According to rVV10, TiVMn2S8 (space group P-1) has a volume of the conventional unit cell of 221.6 Å³ and a number of formula units Z of 1.
According to PET-OMAD-S (machine-learned potential), MoPt2-type VPt2 (space group Immm) has a unit cell volume of 84.91 Å³ and a number of formula units Z of 2.
According to MACE-MPA-0 (machine-learned potential), In3GaPAs3 (space group Pmm2) has a conventional cell volume (8 atoms) of 219.2 Å³ and a volume per atom of 27.40 Å³.
According to DFT-PBEsol, Zr2TiCu (space group P42/mmc) has a cell volume of 143.4 Å³ and a number of formula units Z of 2.
At the DFT-HSE06 level, L12 MnPt3 (space group Pm-3m) shows a cell volume V of 60.17 Å³ and a number of atoms in the cell of 4.
According to MACE-MPA-0 (machine-learned potential), Pd8AuGe2 (space group C2/m) has a conventional cell volume of 345.6 Å³ and a number of atoms in the cell of 22.
At the DFT-PBEsol level, AlIn3N4 (space group P-43m) shows a unit cell volume of 112.5 Å³ and a number of formula units Z of 1.
At the DFT-PBEsol level, NbRhBi (space group F-43m) shows a unit cell volume (Z = 4) of 245.7 Å³.